Computed values

Q: What does r2SCAN give for TlSmW2O8 (C2/c) (at 300 K)?
A: The phonon thermal conductivity is 1.9 W/(m·K), the monoisotopic lattice thermal conductivity is 1.9 W/(m·K), the κL at 100 nm grain size is 1.6 W/(m·K), the lattice thermal diffusivity is 0.80 mm²/s, the isochoric heat capacity Cv is 2.31 MJ/(m³ K) and the anharmonic linewidth/frequency (heat-capacity-weighted, %) is 2.1.

Task: estimate the r²SCAN+U result for tetragonal chromium oxide trifluoride (P41, #76) (temperature: 300 K).
Answer: phonon thermal conductivity 1.4 W/(m·K), monoisotopic lattice thermal conductivity 1.4 W/(m·K), κL at 100 nm grain size 1.3 W/(m·K), lattice thermal diffusivity 0.52 mm²/s, isochoric heat capacity Cv 2.70 MJ/(m³ K) and anharmonic linewidth/frequency (heat-capacity-weighted, %) 3.7

Task: estimate the r2SCAN result for trigonal YAlWO6 (P-31c, #163) (temperature: 300 K).
Answer: a-axis lattice thermal conductivity 7.3 W/(m·K), phonon thermal conductivity along b 7.3 W/(m·K) and lattice thermal conductivity along the c axis 5.5 W/(m·K)

Q: What does r2SCAN give for Co2GeS4 (Fd-3m) (at 300 K) (remark: metallic, and in good metals electrons carry most of the heat; the lattice part leaves out scattering by electrons, so may be too high)?
A: The phonon thermal conductivity is 4.8 W/(m·K), the monoisotopic lattice thermal conductivity is 4.8 W/(m·K), the κL at 100 nm grain size is 3.7 W/(m·K), the lattice thermal diffusivity is 2.1 mm²/s, the isochoric heat capacity Cv is 2.28 MJ/(m³ K) and the anharmonic linewidth/frequency (heat-capacity-weighted, %) is 1.7.